With DFT (PBEsol), we obtain for Sn3Ge3S2Te4 (Pm) a volume of the unit cell of 320.5 Å³ and a number of formula units Z of 1. Calculations on Co$_{2}$FeZn (#123) with DFT (PBEsol) yield a volume of the unit cell of 44.38 Å³ and a number of atoms in the cell of 4. Calculations on Hf$_{2}$TiNiSi$_{4}$ (#25) with DFT (PBEsol) yield a volume of the unit cell (Z = 1) of 121.1 Å³. Calculations on FeMnSSe (#160) with MACE-MPA-0 (machine-learned potential) yield a volume of the unit cell (hexagonal axes, Z = 3) of 209.6 Å³ and a volume per atom of 17.47 Å³. Calculations on Lu$_{3}$Sb$_{2}$S (#164) with DFT (r2SCAN) yield a volume of the unit cell of 149.9 Å³, a number of atoms in the cell of 6 and a volume per atom of 24.98 Å³. With r²SCAN+D3(BJ), we obtain for TiSiO$_{4}$ (titanium orthosilicate) (#187) a volume of the unit cell (Z = 2) of 244.3 Å³. With HSE12, we obtain for Ti$_{6}$Ru$_{2}$CoNiCu$_{2}$ (#107) a volume of the unit cell (24 atoms) of 332.8 Å³ and a volume per atom of 13.87 Å³. Calculations on MnAgTl$_{2}$Te$_{4}$ (#121) with DFT (r2SCAN) yield a volume of the unit cell (Z = 2) of 575.7 Å³. Calculations on In2SbAs (P-6m2) with DFT (r2SCAN) yield a volume of the unit cell of 310.9 Å³ and a number of formula units Z of 3. With hybrid DFT (HSE06), we obtain for In$_{5}$GaP$_{6}$ (#5) a volume of the unit cell (24 atoms) of 593.6 Å³. Calculations on Ti$_{12}$ZnAl$_{3}$ (#123) with DFT (r2SCAN) yield a volume of the unit cell (Z = 1) of 263.7 Å³. Calculations on B11 TiCu with GAM yield a volume of the unit cell (Z = 2) of 59.22 Å³ and a volume per atom of 14.81 Å³. With hybrid DFT (HSE06), we obtain for Eu$_{4}$H$_{9}$ (#139) a volume of the unit cell of 354.1 Å³ and a number of formula units Z of 2. Calculations on Ga2AlSb3 (P3m1) with DFT (PBEsol) yield a volume of the unit cell (6 atoms) of 172.4 Å³ and a volume per atom of 28.74 Å³. With PET-MAD-S 1.6 (machine-learned potential), we obtain for CaCu$_{2}$Si (#194) a volume of the unit cell (Z = 2) of 143.5 Å³. Calculations on Pb$_{4}$ZnSe$_{5}$ (#139) with PET-OMat-S (machine-learned potential) yield a volume of the unit cell of 573.0 Å³ and a number of formula units Z of 2. With DFT (r2SCAN), we obtain for La$_{2}$PtAuGe$_{4}$ (#38) a volume of the unit cell (16 atoms) of 347.5 Å³ and a volume per atom of 21.72 Å³. With r²SCAN+rVV10, we obtain for GaHfSe$_{3}$ (#148) a volume of the unit cell (hexagonal axes, Z = 6) of 739.2 Å³ and a volume per atom of 24.64 Å³. Calculations on HfNbN (#129) with DFT (PBEsol) yield a volume of the unit cell of 82.74 Å³ and a number of formula units Z of 2. With MACE-MPA-0+D3(BJ) (machine-learned potential), we obtain for 3C-aluminium nitride a volume of the unit cell (8 atoms) of 84.01 Å³. With MACE-MPA-0 (machine-learned potential), we obtain for gamma-HMnO$_{2}$ (remark: not the ground state) a volume of the unit cell of 143.2 Å³, a number of formula units Z of 4 and a volume per atom of 8.948 Å³. With MS-B86bl, we obtain for Sr$_{4}$SO$_{3}$ (#215) a volume of the unit cell (8 atoms) of 205.4 Å³. With DFT (PBEsol), we obtain for AuSbO2 (P63/mmc) a volume of the unit cell (8 atoms) of 136.1 Å³. Calculations on BaScPuO$_{6}$ (#163) with DFT (r2SCAN) yield a volume of the unit cell (Z = 2) of 299.0 Å³ and a volume per atom of 16.61 Å³.